compound; space group; theory; result
As2 Ga3 In1 Sb2; P3m1, #156; PET-MAD-S 1.6 (machine-learned potential); "unit cell volume 218.3 Å³; number of formula units Z 1"
ScGe; Cmcm; r²SCAN; unit cell volume (8 atoms) 152.4 Å³
Cu3 La4 Pt1; Pmm2, #25; MACE-MPA-0 (machine-learned potential); unit cell volume (8 atoms) 202.1 Å³
Pt3RhAl4; R3; MACE-MPA-0 (machine-learned potential); unit cell volume (hexagonal axes, 24 atoms) 347.7 Å³
Hg1 Mg1 Se3 Te1 Zn2; Cc, #9; PET-OMAD-S+D3(BJ) (machine-learned potential); "unit cell volume 808.7 Å³; number of formula units Z 4"
CuScO; R3; r²SCAN; "unit cell volume (hexagonal axes) 2843 Å³; number of atoms in the cell 216"
Al5 Hf4; I4/mmm, #139; r²SCAN; "unit cell volume 330.3 Å³; number of formula units Z 2; volume per atom 18.35 Å³"
O1 Sc2; Fddd, #70; GGA-PBEsol; unit cell volume (24 atoms) 362.7 Å³
AlBPSb; R3m; PET-OMAD-S (machine-learned potential); unit cell volume (hexagonal axes, Z = 3) 230.5 Å³
K5 Ni1 O1 Te2; P21, #4; r²SCAN; unit cell volume (Z = 2) 613.8 Å³
Ca4 N4 Ru1; P-1, #2; r²SCAN; "unit cell volume 273.2 Å³; number of formula units Z 2"
Ca2 Lu1 P3 Pt7; I-4m2, #119; r²SCAN; unit cell volume (26 atoms) 450.8 Å³
BaSr2CaIn4; R-3m; r²SCAN; "unit cell volume (hexagonal axes) 804.5 Å³; number of formula units Z 3"
Pt1 Te1; R-3m, #166; PET-MAD-S 1.6 (machine-learned potential); unit cell volume (hexagonal axes, Z = 6) 283.5 Å³
Co1 Ni6 Ti1; P4/mmm, #123; DFT-LDA; "unit cell volume (Z = 1) 83.94 Å³; volume per atom 10.49 Å³"
NiAg3; I4/mmm; GGA-PBE; "unit cell volume 128.1 Å³; number of atoms in the cell 8; volume per atom 16.01 Å³"
TcNBr; P-6m2; rVV10; "unit cell volume 89.28 Å³; number of formula units Z 2"
La1 Pd1 Ru1 Si2; I-4m2, #119; r²SCAN; "unit cell volume 178.7 Å³; number of formula units Z 2"
Ni2Sn3O8; C2; PBE+U; unit cell volume (26 atoms) 324.5 Å³
Al1 Mg4 Pt15; P4/mmm, #123; r²SCAN; unit cell volume (Z = 1) 301.2 Å³
Al1 In1 Sc4 Se2; P2/m, #10; r²SCAN; "unit cell volume 174.8 Å³; number of formula units Z 1"
Ba1 Cu2 Ge1 Sn1; I4mm, #107; GGA-PBEsol; unit cell volume (10 atoms) 212.0 Å³
Cd1 K2 Sb2 Sr1; P-4m2, #115; HSE; "unit cell volume 223.4 Å³; number of atoms in the cell 6; volume per atom 37.23 Å³"
niobium diphosphide; C2/m, #12; r2SCAN+rVV10; "unit cell volume 191.9 Å³; number of atoms in the cell 12"